DFT-r2SCAN gives Al$_{5}$CuV$_{6}$ (Immm, no. 71) a rigidity modulus of 91.4 GPa, an elastic modulus (E) of 220 GPa, a Poisson coefficient of 0.20, a D$_{calc}$ of 4.88 g/cc, an inverse volume compressibility of 123 GPa and a universal anisotropy index A^U of 0.85.
DFT-HSE06 gives MgCu2Zn2O5 (R3m) a density of states N(E) averaged over approximately E$_{F}$ ± 0.2 eV of 0.270 states/eV per atom.
DFT-PBEsol gives BiCu$_{2}$AgSe$_{4}$ (Fmm2, no. 42) a mean atomic volume of 24.3 Å³/atom.
PET-MAD-S 1.6 (machine-learned potential) gives AuTa$_{4}$SiC$_{2}$ (P$\bar{6}$m2, no. 187) a lowest zone-centre optic mode frequency (negative when imaginary) of 59.67 cm⁻¹.
DFT-r2SCAN predicts that the (100) surface of ZrV2B2 (I4/mmm) (8.5 Å film) (remark: doubtful: it includes the strain energy of another functional's geometry) has a specific surface energy of 3.23 J m-2.
DFT-r2SCAN predicts that IrRuLaSi$_{2}$ (I$\bar{4}$m2, no. 119) has a first-neighbor distance r(Ir–Si) of 2.39 Å, a first-neighbor distance r(Ru–Si) of 2.39 Å and a first-neighbor distance r(La–Si) of 3.26 Å.
DFT-PBEsol predicts that TiCaCl$_{6}$ (R$\bar{3}$, no. 148) has an incompressibility of 20 GPa.
DFT-r2SCAN predicts that HgCu7 (Fm-3m) has a density of states N(E) averaged over approximately E$_{F}$ ± 0.2 eV of 0.297 states/eV per atom, a Hill-averaged shear modulus G$_{H}$ of 36.63 GPa, a VRH Young's modulus of 101.4 GPa, a second-order elastic constant C$_{11}$ of 168.5 GPa, a second-order elastic constant C$_{12}$ of 135.5 GPa and a second-order elastic constant C$_{44}$ of 62.01 GPa.
DFT-r2SCAN gives BiAlAu$_{5}$ (P4/mmm, no. 123) a heat of formation of -0.05 eV atom⁻¹.
DFT-r2SCAN gives Mg5IrAu2 (Pbam) a first-neighbor distance r(Mg–Ir) of 2.67 Å and a first-neighbor distance r(Mg–Au) of 2.79 Å.
DFT-r2SCAN gives the (111) FeGe$_{2}$ surface (Fm$\bar{3}$m, no. 225) (Ge termination above Fe) an on-site magnetic moment μ of the outermost Fe atoms of 2.46 μ_B.
r2SCAN+rVV10 gives the Ba$_{2}$MgWO$_{6}$ (100) (Fm$\bar{3}$m)/BaSnO$_{3}$ (100) (Pm$\bar{3}$m) interface an ideal work of separation (W$_{sep}$) of 3.01 J m-2, a shortest film–substrate distance of 2.01 Å and a dipole potential step across the interface of -1.97 eV.